Calculated properties

## Cu2SO4 in C2/c
r2SCAN results
mean Bader effective charge QB of Cu: 0.74 e
mean Bader effective charge QB of S: 4.02 e
mean Bader effective charge QB of O: -1.37 e

## Ag2BiAlS4 in Pmn21
r2SCAN results
mean Bader effective charge QB of Ag: 0.43 e
mean Bader effective charge QB of Bi: 1.35 e
mean Bader effective charge QB of Al: 2.34 e
mean Bader effective charge QB of S: -1.14 e

## NiIr3Sb12 in R-3
r²SCAN+rVV10 results
mean Bader effective charge QB of Ni: -0.23 e
mean Bader effective charge QB of Ir: -0.88 e
mean Bader effective charge QB of Sb: 0.24 e

## Y3AuAl3Sn2 in P-62m
r2SCAN results
mean Bader effective charge QB of Y: 1.57 e
mean Bader effective charge QB of Au: -2.89 e
mean Bader effective charge QB of Al: 0.68 e
mean Bader effective charge QB of Sn: -1.94 e

## Mg2Co5SnB2 in P4/mbm
r2SCAN results
mean Bader effective charge QB of Mg: 1.62 e
mean Bader effective charge QB of Co: -0.45 e
mean Bader effective charge QB of Sn: 0.02 e
mean Bader effective charge QB of B: -0.52 e

## CsNiPu2S4 in Cmcm
r2SCAN results
mean Bader effective charge QB of Cs: 0.79 e
mean Bader effective charge QB of Ni: 0.49 e
mean Bader effective charge QB of Pu: 1.77 e
mean Bader effective charge QB of S: -1.20 e

## SrRh3C in Pm-3m
r2SCAN results
mean Bader effective charge QB of Sr: 1.26 e
mean Bader effective charge QB of Rh: -0.14 e
mean Bader effective charge QB of C: -0.84 e

## La2PdPt4Si3 in P-4m2
r2SCAN results
mean Bader effective charge QB of La: 1.69 e
mean Bader effective charge QB of Pd: -0.31 e
mean Bader effective charge QB of Pt: -1.33 e
mean Bader effective charge QB of Si: 0.75 e

## Y6SnGe2Se3 in C2/m
r²SCAN+rVV10 results
mean Bader effective charge QB of Y: 1.74 e
mean Bader effective charge QB of Sn: -1.84 e
mean Bader effective charge QB of Ge: -2.07 e
mean Bader effective charge QB of Se: -1.48 e

## Na3Sr2EuBiP2 in Amm2
r²SCAN+rVV10 results
mean Bader effective charge QB of Na: 0.76 e
mean Bader effective charge QB of Sr: 1.37 e
mean Bader effective charge QB of Eu: 1.27 e
mean Bader effective charge QB of Bi: -2.09 e
mean Bader effective charge QB of P: -2.11 e

## Ac2VN3 in C2/c
r2SCAN results
mean Bader effective charge QB of Ac: 1.80 e
mean Bader effective charge QB of V: 1.62 e
mean Bader effective charge QB of N: -1.74 e

## CuZn2GaS4 in I-42m
r2SCAN results
mean Bader effective charge QB of Cu: 0.53 e
mean Bader effective charge QB of Zn: 0.96 e
mean Bader effective charge QB of Ga: 1.31 e
mean Bader effective charge QB of S: -0.94 e

## Na3Fe2O6 in C2
r²SCAN+U results
mean Bader effective charge QB of Na: 0.87 e
mean Bader effective charge QB of Fe: 1.95 e
mean Bader effective charge QB of O: -1.09 e

## Hf3TiZn8 in P3m1
r2SCAN results
mean Bader effective charge QB of Hf: 1.13 e
mean Bader effective charge QB of Ti: 1.00 e
mean Bader effective charge QB of Zn: -0.55 e

## YNpAs2 in P4/mmm
r2SCAN results
mean Bader effective charge QB of Y: 1.82 e
mean Bader effective charge QB of Np: 1.60 e
mean Bader effective charge QB of As: -1.71 e

## YPd4Ga6 in P-6m2
r2SCAN results
mean Bader effective charge QB of Y: 1.78 e
mean Bader effective charge QB of Pd: -0.94 e
mean Bader effective charge QB of Ga: 0.33 e

## Ta3Nb2Mo in P21/m
r2SCAN results
mean Bader effective charge QB of Ta: 0.13 e
mean Bader effective charge QB of Nb: 0.13 e
mean Bader effective charge QB of Mo: -0.65 e

## Pd2AuF8 in C2/m
r2SCAN results
mean Bader effective charge QB of Pd: 1.57 e
mean Bader effective charge QB of Au: 1.38 e
mean Bader effective charge QB of F: -0.56 e

## HgAs2 in C2/m
r²SCAN+rVV10 results
mean Bader effective charge QB of Hg: 0.07 e
mean Bader effective charge QB of As: -0.03 e

## Zr3Ni3PdAs4 in Pm
r2SCAN results
mean Bader effective charge QB of Zr: 1.62 e
mean Bader effective charge QB of Ni: -0.16 e
mean Bader effective charge QB of Pd: -0.62 e
mean Bader effective charge QB of As: -0.94 e

## K3Tl3PbO8 in R-3m
r2SCAN results
mean Bader effective charge QB of K: 0.84 e
mean Bader effective charge QB of Tl: 1.54 e
mean Bader effective charge QB of Pb: 2.01 e
mean Bader effective charge QB of O: -1.14 e

## Na2LaCeTi4O12 in C2
r²SCAN+U results
mean Bader effective charge QB of Na: 0.89 e
mean Bader effective charge QB of La: 2.16 e
mean Bader effective charge QB of Ce: 2.17 e
mean Bader effective charge QB of Ti: 2.38 e
mean Bader effective charge QB of O: -1.30 e

## Na6InBr8 in Fm-3m
r²SCAN+rVV10 results
mean Bader effective charge QB of Na: 0.87 e
mean Bader effective charge QB of In: 1.09 e
mean Bader effective charge QB of Br: -0.79 e

## MnSbSe4 in C2/m
r²SCAN+rVV10 results
mean Bader effective charge QB of Mn: 1.14 e
mean Bader effective charge QB of Sb: 1.13 e
mean Bader effective charge QB of Se: -0.57 e

## Ba2AgBiO6 in C2/m
r2SCAN results
mean Bader effective charge QB of Ag: 1.20 e
mean Bader effective charge QB of Ba: 1.61 e
mean Bader effective charge QB of Bi: 2.52 e
mean Bader effective charge QB of O: -1.16 e

## CaPb4Te5 in I4/mmm
r²SCAN+rVV10 results
mean Bader effective charge QB of Ca: 1.48 e
mean Bader effective charge QB of Pb: 0.77 e
mean Bader effective charge QB of Te: -0.91 e

## SrMnFeAs2 in I-4m2
r2SCAN results
mean Bader effective charge QB of Sr: 1.47 e
mean Bader effective charge QB of Mn: 0.72 e
mean Bader effective charge QB of Fe: 0.49 e
mean Bader effective charge QB of As: -1.34 e

## Sr2AsI in R-3m
r²SCAN+rVV10 results
mean Bader effective charge QB of Sr: 1.44 e
mean Bader effective charge QB of As: -2.03 e
mean Bader effective charge QB of I: -0.86 e

## Ra2CeOsO6 in Fm-3m
r2SCAN results
mean Bader effective charge QB of Ra: 1.61 e
mean Bader effective charge QB of Ce: 2.20 e
mean Bader effective charge QB of Os: 2.10 e
mean Bader effective charge QB of O: -1.25 e

## ZrNiSi in P21/m
r2SCAN results
mean Bader effective charge QB of Zr: 1.55 e
mean Bader effective charge QB of Ni: -0.61 e
mean Bader effective charge QB of Si: -0.94 e

## Tl2Cr2GeS6 in C2/m
r2SCAN results
mean Bader effective charge QB of Tl: 0.64 e
mean Bader effective charge QB of Cr: 1.42 e
mean Bader effective charge QB of Ge: 1.42 e
mean Bader effective charge QB of S: -0.92 e

## LaPd4As3 in P4/mmm
r2SCAN results
mean Bader effective charge QB of La: 1.61 e
mean Bader effective charge QB of Pd: -0.18 e
mean Bader effective charge QB of As: -0.29 e